DFT results

Mg2TiO4 (C2/m, #12) | DFT-r2SCAN | cell volume V (Z = 2) 162.1 Å³ | volume per atom 11.58 Å³
LuZn2In (Fm-3m, #225) | DFT-HSE06 | unit-cell volume 317.5 Å³ | number of atoms in the cell 16
HgCdSTe (R3m) | DFT-PBEsol | unit cell volume (hexagonal axes, 12 atoms) 354.4 Å³
Na4Au2PAs (Amm2, #38) | DFT-PBEsol | cell volume V 348.5 Å³ | number of formula units Z 2 | volume per atom 21.78 Å³
AlN (F-43m) | optPBE-vdW | cell volume 85.56 Å³ | number of atoms in the cell 8
SrMnSbF (P4/nmm, #129) | PET-OMat-S (machine-learned potential) (remark: doubtful: it relaxed to a cell whose proportions differ from the given one's by over 8%) | cell volume V 191.0 Å³ | number of atoms in the cell 8 | volume per atom 23.88 Å³
ordered SrAuIn0.5Ga2.5 (C2, #5) | r²SCAN+SOC | cell volume V (20 atoms) 435.6 Å³
Ti3SeS5 (R3, #146) | rVV10 | unit-cell volume (hexagonal axes, Z = 3) 542.7 Å³
Pb3Sc2O6 (I4/mmm, #139) | SG4 | conventional cell volume (Z = 2) 333.7 Å³
NaCu2VTe4 (P-42m, #111) | MACE-MPA-0 (machine-learned potential) | cell volume 274.2 Å³ | number of formula units Z 1 | volume per atom 34.27 Å³
HgTe (P3221, #154) | rVV10 | unit-cell volume 196.1 Å³ | number of atoms in the cell 6 | volume per atom 32.68 Å³
Pt3Pd3Ag3CdIn2 (Cmm2, #35) | PET-OMat-S (machine-learned potential) | volume of the unit cell 411.6 Å³ | number of formula units Z 2